DFT results

TaNbCAs (space group P-3m1) / r²SCAN / volume of the unit cell (8 atoms): 114.3 Å³
m = 4 monophosphate tungsten bronze W2O4(PO4) / r²SCAN / cell volume V: 612.5 Å³ / number of atoms in the cell: 44
LiTl2CrF6 (space group R-3m) / r²SCAN / unit cell volume (hexagonal axes): 852.0 Å³ / number of formula units Z: 6
La3SbP2 (space group Immm) / r²SCAN+rVV10 / unit-cell volume (12 atoms): 360.0 Å³
rock-salt KBr (space group Fm-3m) / LDA / unit cell volume: 262.1 Å³ / number of formula units Z: 4 / volume per atom: 32.77 Å³
He2NiO2 (space group R-3m) / r²SCAN+rVV10 / unit cell volume (hexagonal axes, 15 atoms): 185.1 Å³
Cs2HgS2 (space group Pbam) / PBEsol / cell volume: 361.7 Å³ / number of formula units Z: 2
MnPt2Cu6 (space group C2/m) / SevenNet-0 (machine-learned potential) (remark: not the ground state) / unit cell volume (18 atoms): 233.4 Å³
K4YAc6Cl25 (space group Pm) / HSEsol / volume of the conventional unit cell (36 atoms): 1013 Å³
Rh3Cu2Ag2 (space group I4/mmm) / PBEsol / unit cell volume (Z = 2): 193.5 Å³
Y2SbSe (space group Pmmn) / r²SCAN / unit-cell volume: 215.5 Å³ / number of atoms in the cell: 8 / volume per atom: 26.94 Å³
alpha-quartz GeO2 (space group P3221) / r²SCAN / cell volume: 122.3 Å³ / number of atoms in the cell: 9
TiMo2B2 (space group P4/mbm) / r²SCAN / unit cell volume (10 atoms): 112.4 Å³
GeSi3 (space group P3m1) / PBE / unit cell volume: 84.52 Å³ / number of formula units Z: 1 / volume per atom: 21.13 Å³
BaCaZr2O6 (space group I-42m) / r²SCAN / unit cell volume (20 atoms): 279.7 Å³
Bi3ZnN (space group Pm-3m) / PET-OMat-S (machine-learned potential) / cell volume V: 121.3 Å³ / number of formula units Z: 1
epsilon-Cu3Sn (space group Pmmn) / PET-OMat-S (machine-learned potential) / unit-cell volume: 115.7 Å³ / number of atoms in the cell: 8
ordered Mg2PdGa0.5Al0.5 (space group P-6m2) / r²SCAN / cell volume V: 143.9 Å³ / number of atoms in the cell: 8
vacancy-ordered double perovskite cesium hexachlorostannate / PBE / conventional cell volume (36 atoms): 1237 Å³
TlBiNiMnO6 (space group Pc) / r²SCAN+U / unit cell volume: 226.0 Å³ / number of atoms in the cell: 20 / volume per atom: 11.30 Å³
Ag3LiS2 (space group R-3m) / r²SCAN (remark: doubtful: it relaxed to a cell whose proportions differ from the given one's by over 8%) / cell volume (hexagonal axes, Z = 3): 444.5 Å³
Al2AsSb (space group P-4m2) / PBEsol / unit cell volume: 103.5 Å³ / number of formula units Z: 1 / volume per atom: 25.88 Å³
ordered Al0.5In0.5N (space group R-3m) / PBE / unit-cell volume (hexagonal axes): 257.2 Å³ / number of atoms in the cell: 24
Ag3In (space group Pmm2) / PET-MAD-S 1.6 (machine-learned potential) / volume of the conventional unit cell (4 atoms): 74.00 Å³